Simulation summary

When SnGe2Te6 (space group C2/c, no. 15) is calculated with PET-OMat-S (machine-learned potential), the unit-cell volume (36 atoms) is 1213 Å³.
When EuCuSF (space group P4/nmm) is calculated with DFT-r2SCAN, the unit-cell volume is 130.0 Å³ and the number of formula units Z is 2.
We ran r2SCAN+rVV10 on IrRhCoAl3 (space group P4mm, no. 99) and found that its unit-cell volume is 75.67 Å³, its number of formula units Z is 1 and its volume per atom is 12.61 Å³.
We ran DFT-PBEsol on LaCN2Cl (space group P2_1/m, no. 11) and found that its unit-cell volume (10 atoms) is 155.1 Å³ and its volume per atom is 15.51 Å³.
When CdO (space group R3m) is calculated with DFT-r2SCAN, the unit-cell volume (hexagonal axes) is 293.3 Å³ and the number of atoms in the cell is 18.
When Zr3Rh2Zn (space group P4/mmm, no. 123) is calculated with DFT-r2SCAN, the unit-cell volume is 107.2 Å³ and the number of atoms in the cell is 6.
When BaCa2PAs (space group P4mm) is calculated with DFT-r2SCAN, the unit-cell volume (5 atoms) is 181.5 Å³ and the volume per atom is 36.29 Å³.
We ran DFT-PBE on ordered PtGe0.25Si0.75 (space group R3m, no. 160) and found that its unit-cell volume (hexagonal axes) is 372.9 Å³, its number of atoms in the cell is 24 and its volume per atom is 15.54 Å³.
We ran DFT-r2SCAN on Pd7ZnSb2 (space group I4/mmm) and found that its unit-cell volume (20 atoms) is 346.6 Å³ and its volume per atom is 17.33 Å³.
We ran DFT-PBEsol on SrAl2O4 (space group P21/m) and found that its unit-cell volume is 155.4 Å³, its number of atoms in the cell is 14 and its volume per atom is 11.10 Å³.
We ran r2SCAN+rVV10 on Co6TiSi4 (space group P-6m2, no. 187) and found that its unit-cell volume is 124.5 Å³ and its number of atoms in the cell is 11.
When CoNi5 (space group Cmmm, no. 65) is calculated with DFT-HSE06, the unit-cell volume is 133.3 Å³ and the number of formula units Z is 2.
We ran rev-vdW-DF2 on ZrMoTe4 (space group P-6m2, no. 187) and found that its unit-cell volume (Z = 1) is 165.3 Å³.
We ran rev-vdW-DF2 on graphite (carbon) (space group P6_3/mmc, no. 194) and found that its unit-cell volume is 34.83 Å³ and its number of atoms in the cell is 4.
We ran DFT-r2SCAN on silicon nitride (space group P2/m, no. 10) and found that its unit-cell volume is 640.6 Å³ and its number of atoms in the cell is 56.
We ran SevenNet-0+D3(BJ) (machine-learned potential) on Bi3SbTe6 (space group Cm) and found that its unit-cell volume (Z = 2) is 659.8 Å³ and its volume per atom is 32.99 Å³.